First-principles data

| compound | symmetry | system | functional | result | expt. |
|---|---|---|---|---|---|
| MnF4 | I4/mmm | - | PBE | mean atomic volume 14.6 A^3/atom | - |
| Ni2Y3Ge3 | Cmcm | - | r²SCAN, from the Fermi surface | average plasma frequency 2.68 eV | - |
| Nb2CuSe4 | P3m1 | - | r²SCAN+rVV10 | calculated bandgap energy 0.00 eV | - |
| monoclinic Zn3B2O6 | - | - | G0W0 with spin-orbit coupling | calculated bandgap energy 5.76 eV | - |
| HfCuKSe3 | Cmcm | - | r²SCAN+rVV10 | density 6.13 g/cm³; cohesion energy 4.60 eV atom⁻¹ | - |
| antifluorite Na2Te | - | - | PBE0@PBE | calculated direct gap Eg,dir 3.514 eV | - |
| ZnIr2Zr | Fm-3m | - | r²SCAN+rVV10 | density of electronic states g(E) within roughly 0.2 eV on either side of the Fermi level 0.097 states/eV per atom | - |
| Y2AsTeS2 | P-4m2 | - | r²SCAN+rVV10 | mean atomic volume 22.2 A^3/atom | - |
| VLaO4 | P6222 | - | PBE | density 3.87 g/cm³; cohesion energy 6.69 eV atom⁻¹ | - |
| I-MoCu2S4 | - | - | HSE06 | calculated bandgap energy 1.91 eV | - |
| Sn6As2P3S | Cmmm | (010) surface | r2SCAN | work function 4.44 eV | - |
| Ca2TiGeO6 | P21/c | - | HSE06 | calculated Eg^dir 4.58 eV | - |
| Be2MgP2 | P-3m1 | - | HSE06 | calculated Eg^dir 3.53 eV; density 2.44 g/cm³; formation energy with respect to competing phases -87 meV atom⁻¹ | - |
| RuOClF2 | P42/mnm | - | r²SCAN+rVV10 | maximum local magnetic moment 1.17 μB; volume magnetization μ0M 0.00 T; magnetic energy difference ΔE = E_other − EFM (lowest-energy other order) -205.4 meV per magnetic atom | - |
| rock-salt SrO | Fm-3m | at 6 GPa | PW91 | calculated bandgap energy 3.28 eV | SrO (Fm-3m) at ambient pressure: band gap = 5.8 eV |
| Cd2Ti3O8 | C2/m | - | r²SCAN, of the electrons alone, at long wavelengths | n 2.250; birefringence Δn 0.246 | - |